* ScCu2Ga contact on β-Ga2O3(100): r2SCAN meta-GGA interface energy per unit area -2.95 J/m²
* Pd6SrSi4 (P-6m2): r2SCAN meta-GGA formation energy per atom -0.71 eV atom⁻¹
* hexagonal Tb(10-10) with an orthorhombic PtSi(011) overlayer: r2SCAN+rVV10 ideal work of separation (W_sep) 3.92 J/m², minimum atom–atom distance between film and substrate 2.88 Å, contact potential difference (CPD) 1.60 eV
* Hg3SiS2F6 (P-3m1): r2SCAN+rVV10 (remark: has imaginary modes; without LO-TO splitting) highest-frequency Γ mode without LO–TO splitting 709 cm-1
* LiNaRb2Se2 (Ibam): r2SCAN+rVV10 me*[010] 0.27 m_0, effective electron mass in the a direction 0.28 m_0, electron effective mass along c 0.29 m_0
* D024 Pt3Zr(0001) slab (P6_3/mmc), film thickness 11.5 Å: EAM (force field) surface energy σ 1.77 J/m²
* Pt4Y2Ca3 (P2_1/c): r2SCAN meta-GGA Vzz(Y) 3.12 ×10²¹ V/m², asymmetry parameter of the electric field gradient at Y 0.22
* CuZn2AlTe4 (I-42m): r2SCAN+rVV10 formation energy per atom -0.47 eV atom⁻¹
* In4Ti7 (R-3m), ε_[0001] = -0.5%, uniaxial: DFT (PBEsol) mean atomic volume 18.5 Å^3/atom
* strontium zinc oxide (Pnma): r2SCAN meta-GGA calculated density 5.58 g cm⁻³, formation energy ΔEcp relative to the most competing phases -13 meV atom⁻¹, cohesive energy Ec 4.54 eV atom⁻¹
* Cu2YbCa2O4Br2 (I4/mmm): r2SCAN+U+rVV10 calculated electronic band gap 0.00 eV
* ZrTaAlC (P-3m1): r2SCAN meta-GGA Vzz(Zr) 5.66 ×10²¹ V/m², asymmetry parameter of the electric field gradient at Zr 0.00, Zr quadrupolar coupling constant CQ (absolute value) 24.1 MHz, highest NQR transition frequency for Zr 7.22 MHz, Vzz(Ta) 1.34 ×10²¹ V/m², asymmetry parameter of the electric field gradient at Ta 0.00